First-principles data

crystal; symmetry; method; result
Li2CaAg2As2; R-3m, #166; PET-OMat-S (machine-learned potential); "cell volume V (hexagonal axes, Z = 3) 401.8 Å³; volume per atom 19.14 Å³"
Cu2GeP2; I-42d, #122; PET-OMat-S (machine-learned potential); unit cell volume (20 atoms) 333.3 Å³